Within LDA, a two-dimensional (2D) nanosheet of tin disulfide (SnS2) is found to have an ionization potential of 6.9 eV.
Within HSE06, Sr4RuO6 (10-11) (R-3c, rhombohedral) (top layer O, then 2 Sr, from the bulk band edges) is found to have a surface ionization energy of 2.7 eV.